Calculated properties

formula & space group & method & remark & result \\
\hline
Y$_{6}$AsSe$_{5}$ & C2/m & r2SCAN meta-GGA & - & unit cell volume (24 atoms) 578.4 Å³ \\
GaAl$_{7}$N$_{8}$ & P3m1 & CHGNet 0.3.0 (machine-learned potential) & - & cell volume V 172.0 Å³; number of atoms in the cell 16 \\
Sc$_{4}$As$_{3}$Te & Cmmm & PET-MAD-S 1.6 (machine-learned potential) & - & unit-cell volume 347.2 Å³; number of atoms in the cell 16 \\
Ti$_{2}$CoPd$_{3}$Ge$_{3}$ & Amm2 & HSE06 hybrid DFT & doubtful & conventional cell volume (Z = 2) 276.5 Å³ \\